DFT results

When B2 YAg is calculated with r2SCAN+D3(BJ), the unit-cell volume (2 atoms) is 46.65 Å³ and the volume per atom is 23.32 Å³.

When In3SbTe6 in #160 is calculated with LDA, the unit-cell volume (hexagonal axes, 30 atoms) is 894.3 Å³ and the volume per atom is 29.81 Å³.

We ran r²SCAN on Sc3Ge2 in I-42d and found that its unit-cell volume (80 atoms) is 1670 Å³.

When CdIn10SnTe12Se6 in #1 is calculated with r2SCAN+rVV10, the unit-cell volume is 1015 Å³ and the number of formula units Z is 1.

We ran r²SCAN on Sc4GaC2Bi in P-6m2 and found that its unit-cell volume is 144.1 Å³ and its number of atoms in the cell is 8.

When FrNa2AsO4 in I-42m is calculated with r²SCAN, the unit-cell volume is 277.4 Å³ and the number of formula units Z is 2.

When KYO2 in #166 is calculated with r²SCAN, the unit-cell volume (hexagonal axes) is 192.2 Å³ and the number of atoms in the cell is 12.

We ran r²SCAN on HfNb2MoO6 in #146 and found that its unit-cell volume (hexagonal axes, 30 atoms) is 350.8 Å³.